| Compound | Space group | Method | Result |
|---|---|---|---|
| Ni$_{2}$Ba$_{2}$CsH$_{11}$ | I4/mmm, No. 139 | r²SCAN shifted to the HSE06 gap | calculated absorption onset energy minus bandgap 0.00 eV; ideal solar cell efficiency η (thickness L = 0.5 μm, direct absorption) 33.0 % |
| Cu2S | P43212 | r2SCAN | average LO phonon energy 27 meV |
| Bi$_{4}$Sn$_{3}$Th$_{8}$Sr$_{4}$Sb$_{5}$ | P3m1, No. 156 | r²SCAN+rVV10 | mean atomic volume 34.6 A^3/atom |
| CrGa$_{2}$Te$_{4}$ | P$\bar{3}$m1, No. 164 | r²SCAN+rVV10 | Poisson ratio (ν) 0.34; ρ$_{calc}$ 5.65 g/cm3; bulk modulus B 31.5 GPa |